First-principles data

r2SCAN+rVV10 run on Ag2HgGeTe4 [I-4], at 300 K finished: cubic forces at classical thermal displacements percent of harmonic = 25, four phonon percent of heat carrying phonons scattering = 32, tunnelling percent of conductivity = 25
r2SCAN run on SrHg₂ [Imma, No. 74] finished: field gradient's asymmetry (Sr) = 0.95, quadrupole coupling size (Sr) = 1.48 MHz, highest NQR line (Sr) = 0.228 MHz
PET-OMat-S (machine-learned potential) run on ScCoPtAg [Pmmm, No. 47] (remark: doubtful: the cell and its end members may not have kept one structure) finished: energy of mixing from ScPt2Ag and ScCo2Ag in the P4/mmm structure = -9.637 meV/atom
r2SCAN run on double perovskite Sr₂HoSbO₆, 600 K finished: lattice thermal conductivity (a) = 1.9 W/(m K), lattice thermal conductivity (b) = 1.9 W/(m K), lattice thermal conductivity (c) = 1.9 W/(m K)
r2SCAN run on Pd₆Pt₅Cu [Cmmm, No. 65] finished: electrons per atom (filled shells, Pd 4d) = 9.2, band centre from the Fermi level (filled shells, Pd 4d) = -2.77 eV, electrons per atom (filled shells, Pt 5d) = 9.0, band centre from the Fermi level (filled shells, Pt 5d) = -3.03 eV, electrons per atom (filled shells, Cu 3d) = 9.8, band centre from the Fermi level (filled shells, Cu 3d) = -1.99 eV
r2SCAN+rVV10 run on Bi₂(SeO₃)₂(SeO₄) [C2/c, No. 15], (310) slab finished: surface ionization energy = 6.75 eV
r2SCAN run on Y₂ScPt₉ [P4/mmm, No. 123] finished: states at Fermi level with spin-orbit coupling = 0.76 per eV per atom, cohesive energy with spin-orbit coupling = 5.91 eV/atom
r2SCAN+rVV10 run on Mg3SiPN5 [P21] finished: density = 3.14 g/cm³, energy above competing phases = 10 meV/atom, cohesive energy = 5.04 eV/atom